Q: What does r2SCAN+rVV10 give for ThSe2 (Pnma)?
A: The centroid of the Th-projected phonon DOS is 90 cm-1 and the centroid of the Se-projected phonon DOS is 142 cm-1.

Q: What does r2SCAN meta-GGA give for Zr5FeBi2 (Pbam, #55)?
A: The average volume of zirconium atoms by Bader partitioning is 18.1 Å³, the average volume of iron atoms by Bader partitioning is 24.0 Å³ and the average volume of bismuth atoms by Bader partitioning is 33.2 Å³.

Q: What does r2SCAN meta-GGA give for a fluorine–lanthanum defect pair (F_O–La_Hf) in zircon-type hafnium orthosilicate (remark: the host may rearrange around F_O–La_Hf(-2); the host may rearrange around F_O(-1))?
A: The binding energy E_b for F_O^{-} + La_Hf^{-} -> (F_O-La_Hf)^{2-} (positive = bound) is -0.01 eV.

Task: estimate the HSE06 hybrid DFT result for Cu2CdSiSSe3 (Cm, #8) (+0.8% axial strain in the [100] direction).
Answer: calculated minimum direct energy gap 1.666 eV, E_strain 0.324 meV/atom and applied uniaxial stress (σ > 0 for tension) 0.598 GPa

Task: estimate the r2SCAN meta-GGA result for Sc4MgRu2Ga (R-3m, #166).
Answer: unscreened free-carrier plasma energy ħω_p 2.96 eV, lowest of the three principal unscreened plasma energies 2.79 eV, lowest plasmon excitation energy 14.29 eV, solar absorptance α_s (opaque) 47 %, daylight transmittance of a 10 nm film 22 % and hyperbolic bandwidth 0.00 eV

Task: estimate the r2SCAN meta-GGA result for TmBi2O4Br (P4/mmm) (at 600 K).
Answer: median v_g (heat carriers, highest-κ direction) 2.0 km s⁻¹ and median relaxation time of heat-carrying phonons along the highest-κ direction 6.6 ps

Task: estimate the r2SCAN meta-GGA result for Na4ZnP6O18·6H2O (P-1, #2).
Answer: convex hull distance ΔE_hull 24 meV/atom, cohesive energy 4.46 eV atom⁻¹ and density 2.35 g cm⁻³

Q: What does r2SCAN meta-GGA give for FeCo4 (I4/m)?
A: The Drude plasma frequency is 7.46 eV, the root-mean-square Fermi velocity is 5.74 ×10⁵ m/s, the ρλ is 6.72 ×10⁻¹⁶ Ω m², the plasma frequency along the direction where it is lowest is 7.40 eV, the Drude plasma energy (maximum over directions) is 7.58 eV and the ρλ product along the best axis is 6.07 ×10⁻¹⁶ Ω m².

Task: estimate the r2SCAN meta-GGA result for TaRh6Sb (P4/mmm, #123).
Answer: density 12.93 g cm⁻³, cohesive energy 5.86 eV atom⁻¹ and density of states at the Fermi level 0.506 per eV per atom

Task: estimate the r2SCAN+SOC result for n-type conduction in iodine oxide trifluoride (P2_12_12_1, #19).
Answer: absolute Seebeck coefficient S(T = 600 K) at doping level N = 1e+18 cm⁻³ -571 μV/K, absolute Seebeck coefficient S(T = 600 K) at doping level N = 1e+19 cm⁻³ -374 μV/K and absolute Seebeck coefficient S(T = 600 K) at doping level N = 1e+20 cm⁻³ -188 μV/K

Task: estimate the r2SCAN meta-GGA result for wadeite-type Rb2TiSi3O9 (temp. 300 K).
Answer: intragranular κ_lat along the a axis (grain size 100 nm) 1.9 W/m·K, lattice thermal conductivity κ_L of an individual 100 nm crystallite along the b axis 1.9 W/m·K and lattice thermal conductivity along the c axis within a single 100 nm grain 2.8 W/m·K

Q: What does r2SCAN+U+rVV10 give for Rb2KWCl8 (P-1)?
A: The average electron effective mass is 4.80 m_e.

Q: What does r2SCAN meta-GGA give for CuSnBi (P6_3mc, #186)?
A: The length of lattice vector a is 4.341 Å, the lattice parameter c is 9.113 Å, the density is 8.737 g cm⁻³, the nearest-neighbor distance averaged over all atoms is 2.711 Å, the distance from copper to the closest atom in its first coordination shell is 2.655 Å and the maximum distance from Cu to its first-shell neighbors is 3.261 Å.

Q: What does PET-OMAD-S (machine-learned potential) give for ZnMgSe2 (Pmc2_1, #26)?
A: The V/N is 24.3 A^3/atom.

Task: estimate the r2SCAN+U result for FeSiO4 (C2/c, #15).
Answer: maximum local magnetic moment 3.29 Bohr magnetons, magnetic polarization J 0.74 T and ferromagnetic stabilization energy relative to the lowest competing magnetic order 4 meV per magnetic atom

Task: estimate the r2SCAN+U result for ZnCrF6 (R-3).
Answer: centroid of the Zn-projected phonon DOS 178 cm-1, centroid of the Cr-projected phonon DOS 382 cm-1 and centroid of the F-projected phonon DOS 306 cm-1

Task: estimate the r2SCAN meta-GGA result for SiO2 (P4122).
Answer: heat of formation -3.04 eV atom⁻¹
Experiment gives SiO2 (α-quartz, P3121) a formation enthalpy of -911 kJ/mol (298 K).

Task: estimate the PET-OMat-S (machine-learned potential) result for C11b niobium disilicide (I4/mmm, #139).
Answer: elastic-constant Debye temperature T_D 573.2 K
In the lab, NbSi2 (P6222) shows a Debye temperature of 579 K (calorimetric, low-temperature specific heat).

Q: What does r2SCAN+rVV10 give for glassy Se0.95In0.05 (remark: a learned potential made the glass; its conductivities tend to be high)?
A: The k_min(300 K) in the Cahill-Pohl model is 0.23 W/m·K, the high-temperature k_min from the Cahill model is 0.23 W/m·K, the longitudinal sound velocity is 1.98 km s⁻¹ and the transverse sound velocity v_t is 1.06 km s⁻¹.

Task: estimate the r2SCAN with HSE06 band edges result for silicon in an interstitial position in cubic scandium(III) oxide (at the chemical potential limit most favorable to the defect).
Answer: defect formation energy ΔH_D,q (q = +4, E_F = E_V) -9.89 eV, defect formation energy ΔH_D,q (q = +3, E_F = E_V) -5.49 eV, defect formation energy ΔH_D,q (q = 0, E_F = E_V) 6.07 eV and defect formation energy ΔH_D,q (q = -1, E_F = E_V) 10.99 eV

Q: What does DD-RSH-CAM give for sulfur-site nitrogen in AgMg2GaS4 (I-42m, #121)?
A: The ε(-/0) − E_v is 1.52 eV and the E_c − ε(-/0) is 2.59 eV.

Q: What does r2SCAN+rVV10 give for digallium tritelluride (P2_1/c, #14)?
A: The hole DOS effective mass is 1.2 m_e, the effective density of states in the valence band at room temperature is 3.2e+19 cm^-3 and the VB1–VB2 splitting is 0.00 eV.

Q: What does r2SCAN meta-GGA give for CaBi6O4(PO4)4 (P-1, #2) (temp. 300 K)?
A: The median free path ℓ of the phonons that carry heat is 15 nm, the κ-weighted median phonon speed is 2.1 km s⁻¹ and the median phonon scattering time for heat-carrying modes is 6.4 ps.

Q: What does CCSD(T) embedded in RPA+ give for Pd_i migration in wurtzite gallium(III) nitride (q = 0) (remark: this method missed its lab check)?
A: The activation energy for migration in the (0 0 1) plane is 0.61 eV.

Q: What does r2SCAN meta-GGA give for Mg4MnSe5 (C2/m)?
A: The heat of formation is -1.34 eV atom⁻¹.

Task: estimate the r2SCAN with the gap of HSE06, with independent particles result for LaBiMgSiO6 (P2_1, #4) (gap: HSE06).
Answer: highest principal refractive index n_max (λ → ∞) 2.17 and oscillator energy in the single-oscillator model of refractive index dispersion 8.6 eV

Q: What does r2SCAN meta-GGA give for La8NiRh2C (P2/m)?
A: The heat of formation is -0.34 eV atom⁻¹.

Task: estimate the r2SCAN meta-GGA result for V2RhAl2 (I4/mmm, #139).
Answer: λ_dip (reflectance) 390 nm and reflectance R(λ_dip) 44 %

Q: What does r2SCAN meta-GGA give for anhydrous carnotite (KUVO6)?
A: The effective mass of electrons along the crystallographic b axis is 2.9 m_e and the electron effective mass along c is 5.0 m_e.

Task: estimate the r2SCAN meta-GGA result for Zn3BeS4 (I-42m, #121).
Answer: bulk-to-shear modulus ratio 1.96, longitudinal sound velocity 6.04 km s⁻¹, transverse sound velocity 3.33 km s⁻¹, average elastic wave velocity v_m 3.71 km s⁻¹, Debye temperature T_D 420 K and minimum lattice thermal conductivity κ_min 1.0 W/m·K

Task: estimate the HISS result for Zr2ZnIn (Pmmm, #47).
Answer: electronic DOS in a window of about ±0.2 eV centered on the Fermi energy 0.547 states/eV per atom, ⟨v_F⟩ 4.349 10⁵ m/s, arithmetic mean of the Voigt and Reuss shear moduli 48.25 GPa, Young's modulus (Voigt–Reuss–Hill average) 125.6 GPa, VRH Poisson's ratio 0.301 and longitudinal acoustic velocity (polycrystalline average) 4.768 km s⁻¹

Task: estimate the GGA-PBEsol result for LiNaTa2Se6 (Amm2, #38).
Answer: V/N 32.2 A^3/atom